Computed values

AgPt2IrMo4 (Pmm2)
functional: LDA
cell volume (8 atoms): 117.8 Å³

BiIr5 (P-1)
functional: r2SCAN
cell volume: 1264 Å³
number of atoms in the cell: 72

SrCaZr2O6 (Imm2)
functional: MACE-MPA-0 (machine-learned potential)
cell volume (20 atoms): 280.0 Å³

TeS7 (P21/c)
functional: r2SCAN+rVV10
cell volume (Z = 4): 899.8 Å³

TaNb3AsBi3 (Pmm2)
functional: MACE-MPA-0 (machine-learned potential)
cell volume (Z = 1): 173.5 Å³

PbCuScSe3 (Cmcm)
functional: r2SCAN
cell volume: 540.0 Å³
number of atoms in the cell: 24

ordered Cs0.5Rb0.5CaP (P4mm)
functional: LDA
cell volume: 187.8 Å³
number of atoms in the cell: 6
volume per atom: 31.30 Å³

ordered LiIn0.5Ga0.5SeTe (C2)
functional: PBEsol
cell volume: 440.8 Å³
number of atoms in the cell: 16